Computed values

Rb4PoS in R-3m by r2SCAN+rVV10 → volume 45.6 Å³ per atom
Ni7GeSb2 in I4/mmm by r²SCAN → states at Fermi level with spin-orbit coupling 0.29 per eV per atom
Zr4CoNiP2 in Pm by r²SCAN → resistivity times mean free path along worst axis 36.4 ×10⁻¹⁶ Ω m²
CuHg2AlS4 in I-4 by r2SCAN with spin–orbit coupling (remark: The undoped crystal's own electrons and holes change the coefficient by 10 μV/K or more up to 10¹⁹ per cm³ at 600 K and up to 10²⁰ at 900 K, and the second set's often at heavier doping and lower temperature too. Those values, of which some even have their sign reversed, hang on the gap, and on giving electrons and holes the same relaxation time. r2SCAN usually makes a gap too narrow. HSE06 gives these bands a gap of 1.33 eV) → undoped carriers of each sign (300 K) 7.6e+14 per cm³, undoped carriers of each sign (600 K) 3e+17 per cm³, undoped carriers of each sign (900 K) 3.1e+18 per cm³